Computed values

## RbMgH2Cl [P4/mmm, no. 123]
PBEsol+D3(BJ)-ATM results
cell volume (Z = 1): 88.20 Å³

## lithium metaborate [I-42d, no. 122]
PBEsol results
volume of the conventional unit cell: 114.0 Å³
number of atoms in the cell: 16

## ZrMn4Ge6 [Fmm2, no. 42]
r2SCAN results
cell volume V (44 atoms): 703.1 Å³
volume per atom: 15.98 Å³

## Cs2Eu2PAs [P4mm]
r2SCAN results
volume of the conventional unit cell: 229.2 Å³
number of formula units Z: 1
volume per atom: 38.20 Å³

## tetragonal diiron boride
PBEsol results
volume of the conventional unit cell: 103.2 Å³
number of atoms in the cell: 12

## Ag2HgSiTe4 [I-42m]
LDA results
volume of the unit cell: 471.7 Å³
number of atoms in the cell: 16
volume per atom: 29.48 Å³

## hafnium silicate [Cmmm, no. 65]
LDA results
conventional cell volume: 119.6 Å³
number of formula units Z: 2

## NiCu3 [Pm-3m, no. 221]
r2SCAN results
unit-cell volume (4 atoms): 44.52 Å³
volume per atom: 11.13 Å³

## NaHfTi2N4 [R3m, no. 160]
r2SCAN results
conventional cell volume (hexagonal axes, Z = 3): 265.2 Å³

## CoAl2 [Cmcm, no. 63]
r²SCAN+SOC results
volume of the conventional unit cell: 151.7 Å³
number of atoms in the cell: 12
volume per atom: 12.64 Å³

## BiTa7O19 [P-6c2, no. 188]
r²SCAN+rVV10 results
volume of the unit cell (54 atoms): 668.5 Å³
volume per atom: 12.38 Å³

## RhCuZn2 [Fm-3m]
r2SCAN results
conventional cell volume (Z = 4): 206.6 Å³

## niobium diarsenide [C2/m, no. 12]
PBEsol results
volume of the unit cell: 212.4 Å³
number of atoms in the cell: 12
volume per atom: 17.70 Å³

## Li2SO4·H2O [P21, no. 4]
AM05 results
unit cell volume (20 atoms): 213.4 Å³

## hexabromodisilane [C2/m, no. 12]
rev-vdW-DF2 results
volume of the unit cell (Z = 4): 528.9 Å³

## Ga2Al2P3As [R3m]
r2SCAN results
volume of the unit cell (hexagonal axes, 24 atoms): 503.8 Å³

## EuNi2Au4 [C2/c, no. 15]
PBE+U results
volume of the conventional unit cell (28 atoms): 506.5 Å³
volume per atom: 18.09 Å³

## Ba4C7 [P212121, no. 19]
r²SCAN+rVV10 results
cell volume: 925.3 Å³
number of formula units Z: 4

## Mo3Fe3Al2 [R-3m]
PBEsol results
cell volume V (hexagonal axes, 24 atoms): 312.6 Å³
volume per atom: 13.03 Å³

## Mg3Zn4Se7 [R3, no. 146]
r2SCAN results
unit cell volume (hexagonal axes): 1017 Å³
number of formula units Z: 3

## TiNi2As2 [P-3m1]
r²SCAN+rVV10 results
unit cell volume (Z = 1): 73.90 Å³
volume per atom: 14.78 Å³

## Fe2P-type Pt2Ge [P-62m]
PET-OMat-S (machine-learned potential) results
cell volume (Z = 3): 143.1 Å³
volume per atom: 15.90 Å³

## In3PAsSb [Cm, no. 8]
PBE results
cell volume V (Z = 2): 366.5 Å³
volume per atom: 30.54 Å³

## TaCrW2C3 [R3m]
PET-OMat-S (machine-learned potential) results
volume of the unit cell (hexagonal axes, Z = 3): 233.0 Å³
volume per atom: 11.10 Å³